First-principles data

At the r²SCAN level, the (10-10) surface of Sr3Ru(CN)3 in P63/m (ending in N over Sr) shows a surface energy γ of 0.56 J/m2. At the r2SCAN+U level, a randomly substituted solid solution of Mo$_{0.75}$Ge$_{0.25}$O$_2$ in P4$_2$/mnm shows a mean nearest-neighbour Mo–O distance of 2.03 Å and a mean nearest-neighbour Ge–O distance of 1.93 Å. At the PBEsol level, KRbAg$_2$ZrTe$_4$ in P2 shows a direction-averaged hole mass m$_h$ (harmonic mean) of 0.594 m_0, a Hill shear modulus of 10.29 GPa, an isotropic Young's modulus in the Voigt–Reuss–Hill (VRH) scheme of 26.76 GPa, a Poisson's ratio (Voigt–Reuss–Hill average) of 0.300 and a longitudinal sound velocity v$_l$ (polycrystalline) of 2.615 km/s. According to HSE06+D3, HfRuIBr5 in Cm has a maximum zone-centre vibrational frequency of the computational cell of 254.1 cm⁻¹. At the r²SCAN level, La$_4$YSe$_5$ in I4/mmm shows a lattice constant a of 4.273 Å, a unit cell dimension c of 30.23 Å, a density ρ of 6.254 g cm⁻³, a mean nearest-neighbour (NN) spacing of 2.981 Å and a separation of the closest pair of atoms of 2.879 Å. At the r2SCAN+rVV10 level, Pm-3m SrMg(110)/I-42d zinc germanium arsenide (101) shows a closest atomic contact across the interface of 2.72 Å and an interface dipole Δ of -1.37 eV. According to r2SCAN+rVV10, PdAuBi6 in R-3 has a ρλ figure of merit along the worst transport axis of 15.4 ×10⁻¹⁶ Ω m². According to HSE06, Gd$_4$Al$_4$O$_{11}$ in Pm has a high-frequency dielectric constant ε$_∞$ of 4.83, a refr. index of 2.20, a Δn of 0.160, a reflectance in the transparent region below the gap of 0.140 and a high-frequency polarizability α$_∞$ of 27.6 Å³ per formula unit. At the r2SCAN+rVV10 shifted to the HSE06 gap level, Tl$_3$Pr$_2$TbS$_6$ in C2/m shows a real part of the refractive index for E ∥ b at 589 nm of 2.76, a RI at 589 nm (along a) of 2.76 and a RI (λ = 589 nm, ⊥ ab plane) of 2.81. According to r2SCAN+SOC, holes in BiInO$_3$ in Pcca has a Seebeck coefficient at 900 K and a carrier concentration of 1e+18 cm⁻³ of 812 μV/K, a Seebeck coefficient at 900 K and a carrier concentration of 1e+19 cm⁻³ of 613 μV/K, a Seebeck coefficient at 900 K and a carrier concentration of 1e+20 cm⁻³ of 415 μV/K and a Seebeck coefficient at 900 K and a carrier concentration of 1e+21 cm⁻³ of 217 μV/K. At the r2SCAN with HSE06 band edges level, a Li atom occupying a Cd lattice site (Li$_\text{Cd}$) in Cd$_2$B$_2$O$_5$ in P-1 (2i site at (0.23, 0.35, 0.09)) (remark: further charges may be stable) shows a no. of unpaired e⁻ (charge 0) of 1 and a no. of unpaired e⁻ (charge -1) of 0.00. At the r²SCAN level, MnFe$_3$Co$_4$ in Im-3m shows a plasma frequency of 5.55 eV, a r.m.s. Fermi speed of 8.82 ×10⁵ m/s, a ρλ of 14.9 ×10⁻¹⁶ Ω m² and a current spin polarization of 93 %.